DFT results

Crystal; Symmetry; Theory; Result
Ti₄CuInC₂; P-6m2; GGA-PBEsol; "unit cell volume 109.1 Å³; number of formula units Z 1"
GaVSe₄; P2₁2₁2; GGA-PBEsol; "cell volume V 242.6 Å³; number of atoms in the cell 12; volume per atom 20.22 Å³"
hcp palladium; P6₃/mmc; GGA-PBE; cell volume V (2 atoms) 30.86 Å³
V₆Si₂B; P-62m; r²SCAN; "conventional cell volume 110.5 Å³; number of atoms in the cell 9"
theta-Al₂Cu; I4/mcm; HSE; "cell volume V 177.1 Å³; number of atoms in the cell 12"
BiCu2InTe4; Pm; r2SCAN+rVV10; "volume of the unit cell 472.8 Å³; number of atoms in the cell 16"
Mo3Al; Fm-3m; SevenNet-l3i5 (machine-learned potential); "unit cell volume 248.1 Å³; number of formula units Z 4"
CoMoOF5; P1; r2SCAN+U+rVV10; "cell volume (8 atoms) 101.2 Å³; volume per atom 12.65 Å³"
Cr₈N; Fm-3m; GGA-PBEsol; "unit cell volume 390.0 Å³; number of formula units Z 4; volume per atom 10.83 Å³"
NaClO4; P-43m; PBE0; conventional cell volume (Z = 1) 84.18 Å³
Rb₂Na₂SeTe; P4mm; HSE; "unit cell volume 206.5 Å³; number of formula units Z 1"
sodium yttrium sulfide; R-3m; GGA-PBEsol; volume of the conventional unit cell (hexagonal axes, Z = 3) 264.7 Å³
rock-salt barium selenide; Fm-3m; PBE+D3(BJ); "unit cell volume 292.1 Å³; number of atoms in the cell 8"
In₂SeS; P2/m; PET-OMAD-S (machine-learned potential); "conventional cell volume 194.7 Å³; number of formula units Z 2; volume per atom 24.34 Å³"
copper(II) oxide; P4₂/mmc; r²SCAN; "unit cell volume (Z = 2) 43.17 Å³; volume per atom 10.79 Å³"
W₂MnPd₉; P4/mmm; r2SCAN+rVV10; "unit cell volume (12 atoms) 177.2 Å³; volume per atom 14.77 Å³"
Pd2Pt5Au3Ag; Cm; EAM (force field); volume of the unit cell (22 atoms) 338.8 Å³
Ga₅N₃O₃; Pmm2; GGA-PBEsol; "volume of the conventional unit cell 135.7 Å³; number of atoms in the cell 11; volume per atom 12.34 Å³"
Sr₃Ca₃SnS₈; R-3m; r2SCAN+D3(BJ)-ATM; conventional cell volume (hexagonal axes, 45 atoms) 1168 Å³
Zr₅Se₃S; Cm; r²SCAN; "unit cell volume 392.0 Å³; number of atoms in the cell 18"
Ti₃SiS₈; C2/m; GGA-PBEsol; cell volume (24 atoms) 425.3 Å³
NbSeTe; P-3m1; PBE+D3(BJ); unit cell volume (Z = 2) 140.3 Å³
Ca2Pt3Ga5; Ibam; r²SCAN; "unit-cell volume 742.8 Å³; number of formula units Z 4; volume per atom 18.57 Å³"
Ca₄MgIn₃; R-3m; HSE12s+SOC; "unit cell volume (hexagonal axes, Z = 3) 703.9 Å³; volume per atom 29.33 Å³"